Simulation summary

Calculations on ScSr₃As₃ in Cmcm with r2SCAN meta-GGA yield a unit cell volume of 845.3 Å³, a number of formula units Z of 4 and a volume per atom of 30.19 Å³. With r2SCAN meta-GGA, we obtain for Ir₃LaSi₂ in P6/mmm a unit cell volume (6 atoms) of 100.7 Å³. With DFT (PBEsol), we obtain for Ir₂Ti₆Ta₃Hf in R3m a unit cell volume (hexagonal axes) of 595.5 Å³ and a number of atoms in the cell of 36. Calculations on NiMnAl₂ in P4/mmm with DFT (PBE) yield a unit cell volume of 50.35 Å³, a number of formula units Z of 1 and a volume per atom of 12.59 Å³. Calculations on GeB₄O₇ in Pmn2₁ with HSE06 hybrid DFT yield a unit cell volume of 198.2 Å³ and a number of formula units Z of 2. Calculations on barium tellurite (BaTeO₃) in P2₁/c with r2SCAN meta-GGA yield a unit cell volume (Z = 4) of 392.8 Å³ and a volume per atom of 19.64 Å³. With r²SCAN+U, we obtain for MnBeF₄ in Pnma a unit cell volume (24 atoms) of 292.8 Å³. Calculations on Sn₃As₂Se₃S₃ in P1 with DFT-LDA yield a unit cell volume (Z = 1) of 274.8 Å³ and a volume per atom of 24.98 Å³. Calculations on Rh₄GdSr in F-43m with r2SCAN meta-GGA yield a unit cell volume of 438.7 Å³, a number of formula units Z of 4 and a volume per atom of 18.28 Å³. Calculations on In₃VTi₄ in I4/mmm with SG4 yield a unit cell volume (16 atoms) of 280.1 Å³. With HSE06 hybrid DFT, we obtain for PtV₅ in Cmmm a unit cell volume (12 atoms) of 159.0 Å³ and a volume per atom of 13.25 Å³. With r2SCAN meta-GGA, we obtain for TlK₂ClF₄ in P4/mmm a unit cell volume of 142.0 Å³ and a number of atoms in the cell of 8. Calculations on FeCu₄Ge₂S₇ in C2 with r2SCAN meta-GGA yield a unit cell volume (Z = 2) of 513.5 Å³ and a volume per atom of 18.34 Å³. With r2SCAN meta-GGA, we obtain for IrRuBa₃NaO₉ in P6₃mc a unit cell volume of 434.4 Å³ and a number of atoms in the cell of 30. Calculations on Pd₂LaMg₂ in Fmmm with SOGGA yield a unit cell volume (Z = 4) of 415.9 Å³. Calculations on LiC in Immm with PET-OMat-S (machine-learned potential) yield a unit cell volume (Z = 4) of 93.71 Å³. With DFT (PBEsol), we obtain for Ni₃PdCo in R3m a unit cell volume (hexagonal axes) of 171.0 Å³, a number of formula units Z of 3 and a volume per atom of 11.40 Å³. With DFT-LDA, we obtain for MgPb₃O in Pm-3m a unit cell volume (5 atoms) of 118.3 Å³ and a volume per atom of 23.65 Å³. Calculations on InRuTh in Pnma with r2SCAN meta-GGA yield a unit cell volume of 270.5 Å³ and a number of atoms in the cell of 12. Calculations on Rh₄Mo in I4/mmm with r²SCAN+rVV10 yield a unit cell volume of 139.5 Å³ and a number of formula units Z of 2. With r2SCAN meta-GGA, we obtain for W₁₆RuSc₁₅N₄₈ in P1 a unit cell volume (80 atoms) of 924.0 Å³. With DFT (PBEsol), we obtain for Pb2AlGa3O8 in P1 a unit cell volume (14 atoms) of 207.7 Å³. Calculations on Li₂GeIrO₆ in Pnn2 with r2SCAN meta-GGA yield a unit cell volume (20 atoms) of 196.2 Å³ and a volume per atom of 9.810 Å³. With PET-MAD-S 1.6 (machine-learned potential), we obtain for AgSc₃CdMg in I4/mmm a unit cell volume (24 atoms) of 514.2 Å³ and a volume per atom of 21.42 Å³.